Computed values

We ran DFT-PBEsol on Sc6PtS2 [P-62m] and found that its cell volume V (9 atoms) is 165.3 Å³ and its volume per atom is 18.37 Å³.
When MgCa4O5 [R-3m, #166] is calculated with DFT-r2SCAN, the cell volume V (hexagonal axes) is 385.8 Å³, the number of formula units Z is 3 and the volume per atom is 12.86 Å³.
We ran HSE06+D3 on SnSiS2Se2 [P-1, #2] and found that its unit cell volume is 137.2 Å³ and its number of formula units Z is 1.
We ran B3LYP on Ti3Nd2BaO10 [P2_1/m, #11] (remark: it relaxed far from the starting structure) and found that its unit cell volume is 864.0 Å³ and its number of atoms in the cell is 64.
We ran DFT-PBEsol on NbB12 [Fm-3m, #225] and found that its volume of the conventional unit cell is 391.3 Å³ and its number of atoms in the cell is 52.
When Li2KSb [Pmmn, #59] is calculated with DFT-HSE06, the volume of the unit cell (8 atoms) is 219.9 Å³ and the volume per atom is 27.49 Å³.
When CrMoW [P4/nmm, #129] is calculated with MACE-MPA-0 (machine-learned potential), the unit cell volume is 87.49 Å³, the number of atoms in the cell is 6 and the volume per atom is 14.58 Å³.
When Heusler AlRu2Ta is calculated with DFT-PBEsol, the cell volume is 229.7 Å³ and the number of atoms in the cell is 16.
We ran optB88-vdW on rhombohedral graphite (C) and found that its unit-cell volume (hexagonal axes, 6 atoms) is 52.43 Å³.
When Rb3NbO4 [I-42m] is calculated with DFT-PBEsol, the volume of the conventional unit cell (Z = 2) is 381.7 Å³.
When VNiSb [P63/mmc] is calculated with DFT-r2SCAN (remark: doubtful), the volume of the unit cell (Z = 2) is 89.77 Å³ and the volume per atom is 14.96 Å³.
When Ti5CaSr2Ba2O15 [Pm, #6] is calculated with DFT-r2SCAN, the unit-cell volume is 307.5 Å³, the number of atoms in the cell is 25 and the volume per atom is 12.30 Å³.